{"compound": "Cs3TeO4F", "space_group": "P-43m, No. 215", "system": "(111) biaxial strain, ε = -1.5%", "method": "HSE06+BSE", "binding energy of the lowest direct exciton [eV]": 2.588, "energy of the lowest bright exciton [eV]": 3.599}
{"compound": "Sn2VO6", "space_group": "P21/c, No. 14", "method": "r²SCAN+U+rVV10", "density [g/cm³]": 6.32, "energy above competing phases [meV/atom]": 24}
{"compound": "K2TbErSe4", "space_group": "P2/m, No. 10", "method": "r²SCAN+rVV10", "energy of formation [eV/atom]": -2.1}
{"compound": "amorphous zinc tantalum titanium oxide (Ta/(Zn+Ta+Ti) = 0.31, Ti/(Zn+Ta+Ti) = 0.29)", "method": "r2SCAN meta-GGA", "remark": "a learned potential made the glass", "static dielectric constant": 20.691}
{"compound": "Rb2Bi2NpS6", "space_group": "C2/m", "method": "r²SCAN+rVV10", "sizes of spin moments (with spin-orbit coupling, Np) [μB]": 2.79}
{"compound": "ScWSi", "space_group": "Pnma, No. 62", "method": "r2SCAN meta-GGA", "states at the Fermi level [per eV per atom]": 0.41}
{"compound": "Ag2HgGeTeS3", "space_group": "P1", "method": "r²SCANh", "remark": "without LO-TO splitting", "top optical phonon [cm-1]": 363}
{"compound": "Na(N2H4)2(BH4)", "space_group": "Cc, No. 9", "method": "r2SCAN meta-GGA", "hole Frohlich coupling": 13.3, "mean longitudinal polar phonon [meV]": 35}